Calculated properties

IrMn in P4/mmm, #123; DFT (LDA) (remark: doubtful; other calculations of this phase find no net moment); net moment 0.71 μB/formula unit
Mg15BeS16 in I-43m; r2SCANh; total magnetic moment 0.00 μB/formula unit
TlGeCl3 in P2_1/m, #11; r2SCAN+rVV10; magnetic moment per formula unit 0.00 μB
HgMnSSe in R3m, #160; DFT (LDA) (remark: another spin order may be lower); magnetic moment 2.47 μB per formula unit
KYO2 in R-3m, #166; DFT (PBE); total magnetic moment 0.00 μB/formula unit
VHfTaS6 in R3; r2SCAN+D3(BJ) (remark: another spin order may be lower); total magnetic moment per formula unit 2.00 μB
CoTi in Pm-3m; DFT (PBEsol); total spin moment 0.65 μB per formula unit
Ca8Ga12O25(O2) in R3m, #160; HSEsol; magnetic moment 0.00 μB per formula unit
FeNi7 in Fm-3m, #225; OFR2; magnetic moment 7.32 μB/formula unit
CsNaAg2Te2 in C2/m; r2SCAN+rVV10; total spin moment 0.00 μB per formula unit
Rb2RuBr4F2 in I4/mmm; r2SCAN+rVV10; net moment 0.00 μB/formula unit
lithium dysprosium double tungstate in P2/c, #13; hybrid DFT (HSE06) (remark: 4f moments left out); total magnetic moment 0.00 μB per formula unit